First-principles data

When Na2BaSnS4 (I-42m) is calculated with r2SCAN+rVV10, the unit cell volume is 417.8 Å³, the number of atoms in the cell is 16 and the volume per atom is 26.11 Å³.

We ran MACE-MPA-0 (machine-learned potential) on Mn2CoSb (F-43m) and found that its volume of the unit cell is 218.6 Å³ and its number of formula units Z is 4.

When SnCdO3 (No. 155) is calculated with PBE+D3(BJ), the cell volume (hexagonal axes, 30 atoms) is 402.3 Å³.

When B2NP (No. 187) is calculated with PBE+D3(BJ), the volume of the unit cell (4 atoms) is 52.52 Å³ and the volume per atom is 13.13 Å³.

When CuHo3GeS7 (No. 173) is calculated with r2SCAN, the unit-cell volume (24 atoms) is 485.0 Å³ and the volume per atom is 20.21 Å³.

When KBr3 (No. 166) is calculated with r2SCAN0, the unit cell volume (hexagonal axes) is 557.1 Å³, the number of formula units Z is 3 and the volume per atom is 46.43 Å³.

When WRuNbTe6 (No. 190) is calculated with r2SCAN+rVV10, the volume of the unit cell is 514.1 Å³, the number of formula units Z is 2 and the volume per atom is 28.56 Å³.

We ran LDA on PdCu3 (P63/mmc) and found that its unit cell volume (8 atoms) is 94.77 Å³.

When AlCa3Sb3 (No. 62) is calculated with r2SCAN+rVV10, the unit cell volume (Z = 4) is 820.1 Å³ and the volume per atom is 29.29 Å³.

When ZnRh6Y5 (No. 71) is calculated with r2SCAN, the unit cell volume is 450.2 Å³ and the number of formula units Z is 2.

When Cu5Ag2 (No. 15) is calculated with SevenNet-l3i5 (machine-learned potential), the unit cell volume is 381.9 Å³ and the number of formula units Z is 4.

We ran r2SCAN+D3(BJ) on TlCl2Br (Cm) and found that its unit cell volume (Z = 4) is 478.6 Å³.